Calculated properties

| formula | system | functional | isomer shift against EuF3 (Eu) [mm/s] |
|---|---|---|---|
| alpha-europium molybdate | europium-151 Mössbauer spectra | r2SCAN meta-GGA | 1.3 |